DFT results

With r2SCAN + spin-orbit coupling, we obtain for tetragonal chromium nitride (CrN) (I41md, #109) an orbital moments (spins along a, Cr) of -0.010 μB.